DFT results

crystal  symmetry  system  method  result
Sc4SiSe2  Cmcm  -  r²SCAN  calculated electronic band gap 0.00 eV
MgRu3Si2  P4/mmm, tetragonal  -  r²SCAN  reflectance at a wavelength of 450 nm 42 %; reflectance at a wavelength of 550 nm 37 %; reflectance at a wavelength of 633 nm 32 %; reflectance at a wavelength of 650 nm 33 %
IrF3  R-3c  -  GW (G0W0 from r2SCAN)  calculated minimum vertical gap between the valence and conduction bands 3.52 eV; quasiparticle residue at the top of the valence band 0.71; spectral weight of the quasiparticle peak at the CBM 0.73; calculated Eg^SOC 3.32 eV; calculated smallest direct gap including spin–orbit coupling (SOC) 3.38 eV
Ca3Al2As4  C2/c  Si on Al's site, in the growth that favours it most  r2SCAN with HSE06 band edges  defect formation energy of the +1 charge state for EF at the valence band edge 0.07 eV; defect formation energy of the 0 charge state for EF at the valence band edge 1.41 eV; defect formation energy of the -1 charge state for EF at the valence band edge 2.81 eV
CdAl2SeS3  P1, triclinic  -  r²SCAN  energy separation ΔE to the next valence band 0.15 eV
WPd12  Im-3, cubic  (310) surface plane  r²SCAN  workfunction 4.93 eV
In2AlSb3  P3m1, trigonal  keeping the In2GaSb3 lattice  PET-MAD-S 1.6+D3(BJ) (machine-learned potential)  lowest Γ-point phonon frequency excluding acoustic modes (imaginary reported as negative) 23.97 cm⁻¹
SrZn2F6  C2/m, monoclinic  (001) in-plane biaxial strain of +1.2%  SevenNet-l3i5+D3(BJ) (machine-learned potential)  volume per atom 15.2 Å³ per atom